Nb₂Zr₂HfC₂N₃ (Imm2)
functional: MACE-MPA-0 (machine-learned potential)
cell volume: 237.9 Å³
number of atoms in the cell: 20

V3As2 (P4/m)
functional: PBEsol
cell volume (20 atoms): 282.2 Å³
volume per atom: 14.11 Å³

V₃Se (I4̄2m)
functional: r2SCAN+D3(BJ)-ATM
volume of the conventional unit cell: 431.1 Å³
number of formula units Z: 8
volume per atom: 13.47 Å³

Ti₉N (P6₃22)
functional: r²SCAN
volume of the conventional unit cell: 319.2 Å³
number of atoms in the cell: 20

Ga₂La₄Si₃Ge₃ (C2)
functional: HISS
volume of the conventional unit cell: 542.6 Å³
number of formula units Z: 2

Sc₄As₂PS (P2/m)
functional: r²SCAN
unit cell volume: 155.0 Å³
number of atoms in the cell: 8

LiCa (Pm3̄m)
functional: rSCAN
unit cell volume (2 atoms): 64.53 Å³

PbCaSe₂ (Cmmm)
functional: r²SCAN
conventional cell volume: 223.8 Å³
number of atoms in the cell: 8

BiPtBaO₆ (P312)
functional: PBEsol
volume of the conventional unit cell (9 atoms): 146.3 Å³
volume per atom: 16.26 Å³

double perovskite NbCoSr₂O₆ (Fm3̄m)
functional: PBEsol
unit cell volume: 459.9 Å³
number of atoms in the cell: 40
volume per atom: 11.50 Å³

IrCeSi₂ (Cmcm)
functional: r²SCAN
cell volume V (16 atoms): 297.3 Å³

HfGa7 (Fm-3m)
functional: rev-vdW-DF2
unit cell volume: 581.5 Å³
number of formula units Z: 4

ZnNd₂Sb₄ (P4̄m2)
functional: r2SCAN+rVV10
volume of the conventional unit cell: 191.5 Å³
number of atoms in the cell: 7

Zr₂CH₂ (P3̄m1)
functional: PBE
unit cell volume: 53.70 Å³
number of formula units Z: 1

Hf₃Te₂ (I4/mmm)
functional: rVV10
cell volume: 256.3 Å³
number of atoms in the cell: 10

Ba2SiTe4 (P21/m)
functional: r2SCAN+rVV10
unit-cell volume (Z = 2): 519.1 Å³

ReAsBr (P6̄m2)
functional: rVV10
cell volume V (Z = 2): 122.4 Å³
volume per atom: 20.39 Å³

ZnCd₂Te₃ (I4̄m2)
functional: rev-vdW-DF2
unit cell volume (12 atoms): 408.0 Å³

ordered Cu₂Sn₀.₁₂₅Si₀.₈₇₅O₃ (Pm)
functional: B3LYP
unit-cell volume: 661.9 Å³
number of atoms in the cell: 48
volume per atom: 13.79 Å³

Ag₆Pt₇ (R3̄m)
functional: r²SCAN
unit cell volume (hexagonal axes): 665.4 Å³
number of atoms in the cell: 39

Fe₂BaSe₃ (Pnma)
functional: revPBE+D3
unit cell volume: 561.1 Å³
number of atoms in the cell: 24

SrPb3 (Pm-3m)
functional: PBEsol
volume of the conventional unit cell (Z = 1): 121.2 Å³
volume per atom: 30.31 Å³

Co₂TiTa (P4/mmm)
functional: r²SCAN
unit cell volume: 53.93 Å³
number of formula units Z: 1
volume per atom: 13.48 Å³

C₈H₆AgN₃O₂ (P2₁/c)
functional: r2SCAN+rVV10
volume of the conventional unit cell: 804.0 Å³
number of atoms in the cell: 80

H₅PCl₂ (Imm2)
functional: SevenNet-l3i5+D3(BJ) (machine-learned potential)
volume of the conventional unit cell: 285.3 Å³
number of formula units Z: 2

Ba2MnTeO6 (Fm-3m)
functional: HSE12
remark: not the ground state
unit cell volume: 552.0 Å³
number of atoms in the cell: 40

RhBaO₂ (Cmcm)
functional: r²SCAN
unit cell volume (Z = 4): 269.8 Å³
volume per atom: 16.86 Å³

SrAlP2O8 (C2/m)
functional: SevenNet-0 (machine-learned potential)
cell volume (24 atoms): 311.0 Å³

Sn₂Al₃AuY₃ (P6̄2m)
functional: r²SCAN
volume of the unit cell (Z = 1): 202.0 Å³
volume per atom: 22.45 Å³

CsNaCuP (P21/m)
functional: HSE06
unit-cell volume (Z = 2): 231.7 Å³

Hg₂Mg₂SeTe₃ (Pm)
functional: PBEsol
unit cell volume: 259.1 Å³
number of formula units Z: 1

InRbBr₄ (P2₁/c)
functional: PBEsol
cell volume (Z = 2): 410.4 Å³